| formula | symmetry | theory | result |
|---|---|---|---|
| Ag2SiTe3 | P21/c | r2SCAN+rVV10 | field gradient Vzz (Si) -1.59 ×10²¹ V/m²; field gradient's asymmetry (Si) 0.57 |
| intermetallic Pd$_9$Cu$_2$Ag | P4/mmm | r²SCAN | field gradient Vzz (Cu) -0.15 ×10²¹ V/m²; field gradient's asymmetry (Cu) 0.00; quadrupole coupling size (Cu) 0.772 MHz; highest NQR line (Cu) 0.386 MHz; field gradient Vzz (Ag) 0.41 ×10²¹ V/m²; field gradient's asymmetry (Ag) 0.00 |